DFT results

DFT (r2SCAN) predicts that U<sub>2</sub>CuSb<sub>4</sub> (#115) has a formation energy of -0.53 eV/atom.
PET-OMat-S (machine-learned potential) gives Ca<sub>2</sub>La<sub>4</sub>Pd<sub>5</sub>Pt (#139) a formation energy of -0.80 eV/atom.
PET-OMat-S (machine-learned potential) gives Nb<sub>3</sub>Co<sub>4</sub>Ge<sub>4</sub> (#71) a formation energy of -0.36 eV/atom.
r2SCAN+U gives CeNiF6 (Fm-3m) a formation energy of -3.30 eV/atom.
r2SCAN+rVV10 predicts that CsGdBeTe<sub>3</sub> (#63) has a formation energy of -1.22 eV/atom.
DFT (r2SCAN) gives Hf<sub>3</sub>Bi (#82) a formation energy of -0.16 eV/atom.
DFT (r2SCAN) gives V2Ir (Fd-3m) a formation energy of -0.35 eV/atom.
When TaSi2 (P6222) is measured, the formation enthalpy is -27.9 kcal/mol (298 K). DFT (r2SCAN) gives C40 tantalum disilicide (#180) a formation energy of -0.46 eV/atom.